First-principles data

Compound & Space group & Method & Result \\
\hline
Cd$_3$SeTe$_2$ & P3m1, No. 156 & PBEsol & conventional cell volume (6 atoms) 193.5 Å³ \\
antiperovskite PbSr$_3$O & - & WC & conventional cell volume (Z = 1) 134.7 Å³ \\
Sc3S4 & I4/mmm & r2SCAN & conventional cell volume 275.9 Å³; number of formula units Z 2 \\
CdYLiTe$_3$ & R3m, No. 160 & r2SCAN+rVV10 & conventional cell volume (hexagonal axes) 583.6 Å³; number of formula units Z 3; volume per atom 32.42 Å³ \\
LiClO$_4$ & Pnma, No. 62 & PBE & conventional cell volume 306.7 Å³; number of formula units Z 4; volume per atom 12.78 Å³ \\
ZrCo4Pt & F-43m & r2SCAN & conventional cell volume (Z = 4) 313.9 Å³; volume per atom 13.08 Å³ \\
CuMo$_6$Ti$_4$C$_8$As$_3$ & Aem2, No. 39 & r2SCAN & conventional cell volume (88 atoms) 1071 Å³ \\
CsNaPtS2 & Cmc21 & r2SCAN+rVV10 & conventional cell volume (Z = 4) 540.4 Å³ \\